Calculated properties

| Compound | Symmetry | Theory | Remark | Result |
|---|---|---|---|---|
| cubic ScN | - | PET-OMat-S (machine-learned potential) | - | unit-cell volume 92.23 Å³; number of atoms in the cell 8 |
| FePd3 | No. 166 | MACE-MPA-0 (machine-learned potential) | - | unit-cell volume (hexagonal axes) 177.7 Å³; number of atoms in the cell 12 |
| Sr2ScSn2 | Cmcm | r²SCAN | - | unit-cell volume (20 atoms) 657.4 Å³; volume per atom 32.87 Å³ |
| RbTaF3 | Pm-3m | r²SCAN | doubtful: the cells may be in different spin or electronic states, so their differences needn't come from the stated change | unit-cell volume 79.99 Å³; number of formula units Z 1 |
| Al2Si2S3O3 | P1 | r²SCAN | - | unit-cell volume (10 atoms) 143.9 Å³ |
| Ta2VC3 | Immm | PET-OMat-S (machine-learned potential) | - | unit-cell volume 127.3 Å³; number of formula units Z 2 |
| MgSnZn2O4 | No. 25 | PET-OMAD-S+D3(BJ) (machine-learned potential) | - | unit-cell volume 104.4 Å³; number of atoms in the cell 8; volume per atom 13.05 Å³ |
| Al3As2Sb | I-4m2 | r²SCAN | - | unit-cell volume (12 atoms) 299.6 Å³ |
| Pt3Tl2SeS | No. 160 | MACE-MPA-0 (machine-learned potential) | doubtful: it relaxed to a cell whose proportions differ from the given one's by over 8% | unit-cell volume (hexagonal axes) 494.6 Å³; number of atoms in the cell 21; volume per atom 23.55 Å³ |
| Sn5Se5S | C2/m | PET-OMAD-S (machine-learned potential) | - | unit-cell volume 573.0 Å³; number of atoms in the cell 22; volume per atom 26.04 Å³ |
| Ni6Co5Al | No. 71 | GGA-PBEsol | - | unit-cell volume (24 atoms) 253.4 Å³; volume per atom 10.56 Å³ |
| YAlNb2O8 | No. 5 | vdW-DF-cx | - | unit-cell volume (Z = 2) 259.9 Å³ |
| NaFe2CuAs2 | No. 129 | r²SCAN | - | unit-cell volume 192.7 Å³; number of atoms in the cell 12 |
| Y2InN3 | P-3m1 | MACE-MPA-0 (machine-learned potential) | - | unit-cell volume 85.35 Å³; number of formula units Z 1 |
| HgCl2 | No. 166 | vdW-DF-C09 | - | unit-cell volume (hexagonal axes) 221.7 Å³; number of formula units Z 3 |
| ZnSnN2 | P-4m2 | PET-OMat-S (machine-learned potential) | - | unit-cell volume (Z = 1) 55.65 Å³; volume per atom 13.91 Å³ |
| Sn3ZnSe4 | No. 38 | vdW-DF2 | - | unit-cell volume 502.5 Å³; number of atoms in the cell 16 |
| HfCr3Zn2N2 | No. 8 | r²SCAN | - | unit-cell volume (Z = 4) 402.9 Å³; volume per atom 12.59 Å³ |
| Cd2Sn2S3Te | No. 47 | GGA-PBE | - | unit-cell volume 198.5 Å³; number of atoms in the cell 8 |
| RbTlCa2Re2O10 | No. 129 | r²SCAN | - | unit-cell volume 603.2 Å³; number of formula units Z 2 |
| NpCu4Al8 | No. 139 | r²SCAN | - | unit-cell volume (26 atoms) 390.0 Å³ |
| KCrSe2 | Fd-3m | r²SCAN+rVV10 | - | unit-cell volume (64 atoms) 1460 Å³ |
| B3 AlP | - | GFN1-xTB (tight binding) | - | unit-cell volume 171.9 Å³; number of formula units Z 4; volume per atom 21.49 Å³ |
| BaYCuS3 | No. 63 | r²SCAN+rVV10 | - | unit-cell volume (Z = 4) 546.5 Å³ |